Computed values

Formula & Symmetry & Theory & Cell volume [Å³] & Number of formula units Z \\
\hline
TiHf$_3$O$_8$ & Fmm2, No. 42 & r²SCAN & 522.7 & 4 \\